Calculated properties

Ba3ScTa2O9 in P-3m1 by r2SCAN -> colour CIELAB (L*) 29, colour CIELAB (a*) 0.00, colour CIELAB (b*) -12, colour CIELAB (C*) 12
CaCuF6 in R-3m, No. 166 by r2SCAN -> colour CIELAB (L*) 53, colour CIELAB (a*) -9, colour CIELAB (b*) -7, colour CIELAB (C*) 11
La5Ni2Ge in I4/mcm, No. 140 by r2SCAN -> colour CIELAB (L*) 81, colour CIELAB (a*) -1, colour CIELAB (b*) 1, colour CIELAB (C*) 1
Fe2NiCu in Pmmm, No. 47 by r2SCAN -> colour CIELAB (L*) 82, colour CIELAB (a*) -1, colour CIELAB (b*) 4, colour CIELAB (C*) 4
ordered La3SiTe1.5S0.5 in C2/m, No. 12 by r2SCAN+rVV10 -> colour CIELAB (L*) 61, colour CIELAB (a*) -1, colour CIELAB (b*) -3, colour CIELAB (C*) 3
MoPd4Pt3 in Pmmn, No. 59 by r2SCAN -> colour CIELAB (L*) 89, colour CIELAB (a*) 0.00, colour CIELAB (b*) 2, colour CIELAB (C*) 2
YSn5 in Pmmn, No. 59 by r2SCAN -> colour CIELAB (L*) 89, colour CIELAB (a*) -1, colour CIELAB (b*) 1, colour CIELAB (C*) 1
SrIrZn3 in P4/nmm, No. 129 by r2SCAN -> colour CIELAB (L*) 79, colour CIELAB (a*) -4, colour CIELAB (b*) 6, colour CIELAB (C*) 7
ZrFe4Al in F-43m, No. 216 by r2SCAN -> colour CIELAB (L*) 80, colour CIELAB (a*) -1
Ag5AtF4 in C2/m, No. 12 by r2SCAN -> colour CIELAB (L*) 53, colour CIELAB (a*) 2, colour CIELAB (b*) -6, colour CIELAB (C*) 6
Ni6Au2NS in R-3m, No. 166 by r2SCAN -> colour CIELAB (L*) 70, colour CIELAB (a*) 1, colour CIELAB (b*) 2, colour CIELAB (C*) 2
AgIn4F12 in I4/mmm, No. 139 by r2SCAN -> colour CIELAB (L*) 14, colour CIELAB (a*) 32, colour CIELAB (b*) 17, colour CIELAB (C*) 36